Computed values

Zn2MgS2Se [I-4m2, #119] by DFT-PBEsol -> electron effective mass m* 0.17 mₑ